DFT results

monoclinic Fr$_{5}$ReO$_{6}$ [C2/m] | r²SCAN | conventional cell volume (24 atoms): 564.0 Å³ | volume per atom: 23.50 Å³
rhombohedral CsMg(N$_{3}$)$_{3}$ [R$\bar{3}$] | r²SCAN | conventional cell volume (hexagonal axes, Z = 3): 616.4 Å³
rhombohedral MnTcO$_{3}$ [R32] | r²SCAN+U | conventional cell volume (hexagonal axes, 30 atoms): 337.5 Å³
triclinic Hf$_{4}$Pt$_{4}$ZnCd$_{3}$ [P$\bar{1}$] | GGA-PBEsol | conventional cell volume: 214.5 Å³ | number of formula units Z: 1
CuAu-ordered InGaP2 [P-4m2] | GGA-PBEsol | conventional cell volume (4 atoms): 90.32 Å³ | volume per atom: 22.58 Å³
tetragonal AgInSe$_{2}$ | revPBE+D3 | conventional cell volume (16 atoms): 439.0 Å³ | volume per atom: 27.44 Å³
TeBr2Cl2 [C2/c] | r²SCAN+rVV10 | conventional cell volume (80 atoms): 2519 Å³
tetragonal ordered Ba0.5Sr0.5HfO3 [P4/mmm] | r²SCAN | conventional cell volume: 141.3 Å³ | number of atoms in the cell: 10 | volume per atom: 14.13 Å³
MgNiPCl [I-4m2] | GGA-PBE | conventional cell volume: 286.6 Å³ | number of formula units Z: 4
CaAl2HfO6 [Imm2] | GGA-PBE | conventional cell volume (20 atoms): 204.1 Å³
rhombohedral LiBiO$_{3}$ [R$\bar{3}$c] | SevenNet-0 (machine-learned potential) | conventional cell volume (hexagonal axes): 380.6 Å³ | number of formula units Z: 6
face-centered cubic Li | r²SCAN+D4 | conventional cell volume (4 atoms): 80.31 Å³
CsCl-type TlCl | PET-OMat (a learned potential that was trained on PBE), at its own relaxed structure and not DFT's | conventional cell volume: 59.20 Å³ | number of atoms in the cell: 2
orthorhombic Pr$_{2}$Rh$_{2}$Cu [Cmce] | r²SCAN | conventional cell volume: 417.4 Å³ | number of formula units Z: 4
monoclinic GaAl$_{2}$N$_{3}$ [Cm] | HSE06 | conventional cell volume: 257.0 Å³ | number of formula units Z: 4
IrRu [P4/mmm] | PW91 | conventional cell volume: 28.25 Å³ | number of formula units Z: 1
TiSnS4 [Cmmm] | r²SCAN | conventional cell volume (12 atoms): 257.2 Å³
cubic ZrScAl$_{6}$ [Fm$\bar{3}$m] | GGA-PBEsol | conventional cell volume (32 atoms): 538.9 Å³
tetragonal LiNiRhSb [P4/nmm] | GGA-PBEsol | conventional cell volume (8 atoms): 108.5 Å³ | volume per atom: 13.56 Å³
α-SnTe | GGA-PBEsol | conventional cell volume (hexagonal axes, 6 atoms): 185.7 Å³
spinel CdSc$_{2}$Se$_{4}$ | r²SCAN | conventional cell volume (Z = 8): 1434 Å³ | volume per atom: 25.61 Å³
monoclinic Li$_{3}$Ni$_{2}$RuO$_{6}$ [C2/m] | r²SCAN+U | conventional cell volume (Z = 2): 217.7 Å³
orthorhombic IrGa$_{2}$ [Pnma] | r²SCAN | conventional cell volume (Z = 4): 180.1 Å³
orthorhombic Bi$_{4}$TeSO$_{12}$ [C222] | r²SCAN+D3(BJ)-ATM | conventional cell volume: 501.0 Å³ | number of atoms in the cell: 36